Simulation summary

Task: estimate the r²SCAN+rVV10 result for the cobalt platinum telluride CoPtTe4 in P2/m.
Answer: ρλ product along the least favorable axis 38.1 ×10⁻¹⁶ Ω m²

Q: What does r²SCAN+rVV10 give for Cs2Gd6N2Te7 in C2/m?
A: The average partial charge on cesium by Bader partitioning is 0.79 e, the average partial charge on gadolinium by Bader partitioning is 1.78 e, the average partial charge on nitrogen by Bader partitioning is -1.71 e and the average partial charge on tellurium by Bader partitioning is -1.26 e.